First-principles data

According to r2SCAN, NbWS4 in P-6m2 has a magnetization M of 0.00 μ_B/atom.

According to r²SCAN+rVV10, a (100) slab of AlFe<sub>2</sub>Zn in I-4m2 (5.4 Å film) has a magnetization M of 1.28 μ_B/atom.